DFT results

At the DFT-r2SCAN level, β-zinc pyrovanadate shows a mean electron mass of 2.10 m_e.